Calculated properties

Crystal & Symmetry & Case & Theory & Remark & Result \\
\hline
Na2CaCdF6 & P21/c & - & r²SCAN & - & quadrupole coupling size (Ca) 1.51 MHz; highest NQR line (Ca) 0.322 MHz; field gradient Vzz (Cd) 4.10 ×10²¹ V/m²; field gradient's asymmetry (Cd) 0.12 \\
CdSiAsP & I212121 & interstitial H & HSE06 & - & transition level above valence band (+1/-1) 1.24 eV; transition level below conduction band (+1/-1) 0.60 eV \\
HgZn2Se3 & P3m1 & Fe substituting for Zn (site 4 of 4), 1 in 12 & PBE0-1/3 & - & net spin moment of the cell 4 μB; largest spin moment on one atom 3.600 μB \\
barium copper hafnium selenide (Ba2Cu2HfSe5) & C2/m & - & r2SCAN+rVV10 & - & volume 25 Å³ per atom \\
amorphous SiAlON (27 at.% Si, 11.6 at.% Al, 41.8 at.% O and 19.7 at.% N) & - & - & r2SCAN+rVV10 & a learned potential made the glass & density 2.78 g/cm³ \\
Au4ZnAl & C2/c & - & r²SCAN & - & mean interband ε2 from 800 to 2500 nm 52 \\
Na3OsO4(OH)2 & P21/m & - & r²SCAN & - & shear modulus 19.1 GPa; Young's modulus 50.0 GPa; Poisson ratio 0.31; density 4.32 g/cm³; hydrostatic bulk modulus 40.4 GPa; universal anisotropy index 1.6 \\
C16H14FeN6S4 & P-1 & - & r2SCAN+rVV10 & - & hole mass (along a) 2.8 m_e \\
indium vanadium fluoride (InVF4) & C2/c & - & HSE06 & - & sizes of the largest moments within atomic spheres (V) 1.52 μB \\
Ag2Ga2Te3Se & C2 & (110) surface, ending in Te over Ga, Te and Ga, from the bulk band edges & HSE06 & - & surface electron affinity 4.2 eV \\
Sr2HfMoO6 & P21/c & - & r2SCAN+U & - & log moment slope with log volume 0.21; hydrostatic bulk modulus 171 GPa \\
Ba3AsN & P63/mmc & - & r2SCAN + spin-orbit coupling & The undoped crystal's own electrons and holes change the coefficient by 10 μV/K or more up to 10¹⁸ per cm³ at 900 K, and the second set's often at heavier doping and lower temperature too. Those values hang on the gap, and on giving electrons and holes the same relaxation time. r2SCAN usually makes a gap too narrow. HSE06 gives these bands a gap of 1.40 eV & undoped Seebeck coefficient with scattering by density of states (600 K) 436 μV/K; undoped Seebeck coefficient with scattering by density of states (900 K) 204 μV/K \\